orthorhombic CaHg2O2 [Cmc21] by r²SCAN -> magnetic moment 0.00 μB/formula unit
tetragonal BaAg2SiSe4 [I-42m] by r2SCAN+rVV10 -> magnetic moment 0.00 μB/formula unit
cubic Mn3P4O6F6 [I-43m] by r²SCAN (remark: another spin order may be lower) -> magnetic moment 5.00 μB/formula unit
monoclinic BaCuCoF6 [C2] by r2SCAN+U -> magnetic moment 0.00 μB/formula unit
Cu3Au-type PtNi3 by PBE -> magnetic moment 2.40 μB/formula unit
orthorhombic NiSO4 [Cmcm] by HSE06 (remark: other calculations of this phase find no net moment) -> magnetic moment 2.00 μB/formula unit
orthorhombic Cs5RbO [Immm] by r2SCAN+rVV10 (remark: the magnetic order is undecided) -> magnetic moment 0.10 μB/formula unit
cubic Ta3Co8Si3 [Fm-3m] by r²SCAN -> magnetic moment 0.00 μB/formula unit
GdB3O6 [R3] by r²SCAN (remark: the magnetic order is undecided) -> magnetic moment 7.0 μB/formula unit
monoclinic In2AsN [P21] by r2SCAN+rVV10 -> magnetic moment 0.00 μB/formula unit
TiCrN2 [Fd-3m] by PBEsol (remark: another spin order may be lower) -> magnetic moment 2.04 μB/formula unit
MgBe6C2N2 [R-3m] by r²SCAN -> magnetic moment 0.00 μB/formula unit
cubic CaMgPt6 [Fm-3m] by r²SCAN -> magnetic moment 0.00 μB/formula unit
orthorhombic ErMn2B6 [Immm] by r²SCAN (remark: 4f moments left out) -> magnetic moment 0.00 μB/formula unit
Li2VCl4 [Imma] by r²SCAN -> magnetic moment 0.00 μB/formula unit
tetragonal Ga2SiS [I-42d] by r2SCAN+rVV10 -> magnetic moment 0.00 μB/formula unit